Simulation summary

r2SCAN+U run on Na₂SrCoO₄ [I4̄, No. 82] finished: largest spin moment within a sphere = 2.13 μB